Calculated properties

- PdNiGe₂ [P2₁/m]: HSE conventional cell volume 117.0 Å³, number of atoms in the cell 8
- Cd₃AsSb [Pm-3m]: vdW-DF-C09 conventional cell volume 136.4 Å³, number of atoms in the cell 5
- NaAg₅In [I-4m2]: r²SCAN conventional cell volume 277.8 Å³, number of formula units Z 2
- D022 NbAl3 [I4/mmm]: GGA-PBEsol conventional cell volume (8 atoms) 125.0 Å³